Calculated properties

La3NS3 in Pnma, gap: G0W0, wavelength: 589, thickness: 500
functional: r2SCAN with independent particles and G0W0's gap
absorption coefficient at 589 nm: 0.00 per μm